When Ni2CuAl5 (space group Imm2) is calculated with r2SCAN+rVV10, the conventional cell volume is 208.5 Å³ and the number of atoms in the cell is 16. When LiMgPtSn intermetallic (space group F4̄3m) is calculated with PBEsol, the unit cell volume is 263.9 Å³ and the number of formula units Z is 4. We ran rev-vdW-DF2 on Ag2Ga2S3Se (space group R3m) and found that its unit cell volume (hexagonal axes) is 572.6 Å³ and its number of formula units Z is 3. We ran r2SCAN on the yttrium copper germanide YCuGe (space group P6₃/mmc) and found that its unit cell volume is 114.8 Å³ and its number of formula units Z is 2. When Ga₆InAs₄Sb₃ (space group Cm) is calculated with PBEsol, the conventional cell volume is 724.3 Å³ and the number of atoms in the cell is 28. We ran r2SCAN on ZrTi2CuIn2 (space group I4/mmm) and found that its conventional cell volume (Z = 4) is 440.1 Å³. We ran PET-MAD-S 1.6 (machine-learned potential) on Ni₂KSb₂P₂ (space group Immm) and found that its cell volume V (Z = 2) is 312.6 Å³ and its volume per atom is 22.33 Å³. We ran r2SCAN on ThFe₂Co₃ intermetallic (space group Cmmm) and found that its unit-cell volume (Z = 2) is 177.1 Å³.